compound & symmetry & method & energy of the cheapest swap of two unlike atoms [eV] \\
\hline
Zr3Al2O & P4132 & r²SCAN & 2.97 \\